Computed values

According to r2SCAN+rVV10, Sr3SbO in Pm-3m has a contrast of the reflectance between polarisations at 633 nm of 0 points, a mean ε2 of the transitions between bands from 800 to 2500 nm of 8.0, a mean absorption of a small sphere in water from 700 to 1350 nm of 27.3 μm² per μm³ and a mean absorption of a small sphere in water from 400 to 700 nm of 8.0 μm² per μm³.